{"formula": "monoclinic TiSn3S3Se5", "sg": "Pm, no. 6", "case": "2D slab, 2 layers", "xc": "rVV10", "cleavage energy [J/m2]": 0.40}